CNbSnZr in P-3m1 by r2SCAN meta-GGA => 5p-projected electron count per Sn site in the occupied bands 2.7, occupied Sn 5p band center relative to the Fermi level -3.25 eV, 2p-projected electron count per C site in the occupied bands 3.2, occupied C 2p band center relative to the Fermi level -4.00 eV
Zn5Ga12Al2 in C2/m by r2SCAN meta-GGA => 3p-projected electron count per Al site in the occupied bands 2.0, occupied Al 3p band center relative to the Fermi level -4.01 eV
AuCaGa2Pd in I-4m2 by r2SCAN meta-GGA => 4p-projected electron count per Ga site in the occupied bands 2.5, occupied Ga 4p band center relative to the Fermi level -3.03 eV
Ca3Pd7Ge4 in C2/m by r2SCAN meta-GGA => 4d-projected electron count per Pd site in the occupied bands 9.4, occupied Pd 4d band center relative to the Fermi level -3.34 eV, 4s-projected electron count per Ge site in the occupied bands 1.5, occupied Ge 4s band center relative to the Fermi level -9.00 eV, 4p-projected electron count per Ge site in the occupied bands 3.1, occupied Ge 4p band center relative to the Fermi level -3.32 eV
Ba2DySbO6 in Fm-3m by r2SCAN meta-GGA => 5p-projected electron count per Sb site in the occupied bands 1.1, occupied Sb 5p band centre relative to the VBM -4.01 eV, 2p-projected electron count per O site in the occupied bands 5.1, occupied O 2p band centre relative to the VBM -1.66 eV
Au2HfZn in P4/mmm by r2SCAN meta-GGA => 5d-projected electron count per Hf site in the occupied bands 3.2, occupied Hf 5d band center relative to the Fermi level -2.79 eV, 5d-projected electron count per Au site in the occupied bands 9.6, occupied Au 5d band center relative to the Fermi level -5.31 eV, 3d-projected electron count per Zn site in the occupied bands 10, occupied Zn 3d band center relative to the Fermi level -7.84 eV
Ge2Nb2Y in I4/mmm by r2SCAN meta-GGA => 4p-projected electron count per Ge site in the occupied bands 3.0, occupied Ge 4p band center relative to the Fermi level -3.24 eV
F4H6N2Sn in P21/c by r2SCAN+rVV10 => 5s-projected electron count per Sn site in the occupied bands 0.6, occupied Sn 5s band centre relative to the VBM -5.28 eV, 5p-projected electron count per Sn site in the occupied bands 0.8, occupied Sn 5p band centre relative to the VBM -2.63 eV, 2p-projected electron count per N site in the occupied bands 4.3, occupied N 2p band centre relative to the VBM -3.71 eV